According to rev-vdW-DF2, trigonal NbWSe2Te2 [P3m1, #156] has a unit cell volume of 141.4 Å³ and a number of atoms in the cell of 6. At the r2SCAN level, tetragonal Ba2CuTe3 [P-4m2, #115] shows a unit cell volume of 222.0 Å³ and a number of formula units Z of 1. At the MACE-MPA-0 (machine-learned potential) level, CrPd9Au2 [P4/mmm] shows a unit cell volume of 188.9 Å³ and a number of atoms in the cell of 12. At the r2SCAN level, monoclinic Ag8Zn4In [C2/m, #12] shows a unit cell volume (Z = 2) of 433.4 Å³. At the SevenNet-l3i5 (machine-learned potential) level, orthorhombic Hf2GeTiO8 [Pmm2, #25] shows a unit cell volume (Z = 1) of 130.4 Å³. At the MACE-MPA-0 (machine-learned potential) level, trigonal HfNb2CN2 [P-3m1, #164] shows a unit cell volume (Z = 1) of 68.21 Å³. At the vdW-DF level, Mg2Y2CuAu3 [I4mm] shows a unit cell volume (16 atoms) of 329.9 Å³ and a volume per atom of 20.62 Å³. At the r2SCAN level, P-phase NaNbO3 [Pbcm] shows a unit cell volume (40 atoms) of 475.6 Å³. According to r2SCAN+rVV10, hexagonal ErY3Cu4Ge4 [P6_3mc, #186] has a unit cell volume of 445.9 Å³ and a number of atoms in the cell of 24. At the r2SCAN level, Hf2TiAl3 [P63/mmc] shows a unit cell volume of 215.1 Å³ and a number of formula units Z of 2. At the r2SCAN level, hexagonal NaSnP [P6_3mc, #186] shows a unit cell volume of 153.5 Å³ and a number of atoms in the cell of 6. At the PET-MAD-S 1.6 (machine-learned potential) level, monoclinic TiPd2Ag4 [C2/m, #12] shows a unit cell volume (14 atoms) of 229.1 Å³. According to r2SCAN, trigonal CaBe2As2 [P-3m1, #164] has a unit cell volume (Z = 1) of 88.20 Å³ and a volume per atom of 17.64 Å³. According to PET-OMAD-S (machine-learned potential), cubic Ba3Ca [Pm-3m, #221] has a unit cell volume (4 atoms) of 215.5 Å³. According to r2SCAN+U, NiMn3Fe4O12 [R32] has a unit cell volume (hexagonal axes) of 1202 Å³, a number of atoms in the cell of 120 and a volume per atom of 10.02 Å³. At the PET-OMAD-S (machine-learned potential) level, monoclinic YIn2Cu3O6 [C2/m, #12] shows a unit cell volume of 339.2 Å³ and a number of atoms in the cell of 24.